First-principles data

compound & symmetry & method & result \\
\hline
Fr2NaFeF6 & No. 225 & r2SCAN+U shifted to the HSE06 gap & n∞ 1.58; ε_inf 2.48; real part of the complex refractive index at 589 nm 1.59; Abbe number 61; direct optical absorption onset E_onset at 1 μm⁻¹ 5.87 eV; calculated absorption onset relative to the band gap 0.54 eV \\
RbSrNpCl6 & No. 163 & r2SCAN+rVV10 shifted to the HSE06 gap & n∞ 1.60; ε_inf 2.56; real part of the complex refractive index at 589 nm 1.62; long-wavelength birefringence 0.036; 589 nm birefringence 0.041; Abbe number 45 \\